Computed values

Co$_4$Ti$_3$Mg (R$\bar{3}$m) by r2SCAN => site-projected magnetic moment of Mg -0.07 μ_B
InPt$_4$Sr$_2$Ge$_3$ (P$\bar{4}$m2) by r2SCAN => Re(ε) at 633 nm -8.1, dielectric loss factor ε″ at 633 nm wavelength 16
amorphous As43S57 by r2SCAN with HSE06's shift (remark: a learned potential made the glass) => refractive index at a wavelength of 1550 nm 2.465
Be$_2$MgTe$_3$ (Cc), holes by r2SCAN + SOC => S at carrier concentration 1e+18 cm⁻³ and T = 600 K 571 μV/K, S at carrier concentration 1e+19 cm⁻³ and T = 600 K 375 μV/K, S at carrier concentration 1e+20 cm⁻³ and T = 600 K 193 μV/K, S at carrier concentration 1e+21 cm⁻³ and T = 600 K 66 μV/K